First-principles data

1. K3SbCl7 (Cm): r2SCAN+rVV10 minimum Sb–Cl interatomic distance 2.47 angstrom, minimum K–Cl interatomic distance 2.93 angstrom
2. Tl2PbSn (#99): r2SCAN+rVV10 minimum Pb–Sn interatomic distance 3.37 angstrom, minimum Tl–Tl interatomic distance 3.43 angstrom
3. cubic ZrPt3: r2SCAN minimum Zr–Pt interatomic distance 2.84 angstrom
4. Tl2Ac2HfS6 (#12): r2SCAN+rVV10 minimum Hf–S interatomic distance 2.58 angstrom, minimum Ac–S interatomic distance 2.95 angstrom, minimum Tl–S interatomic distance 3.11 angstrom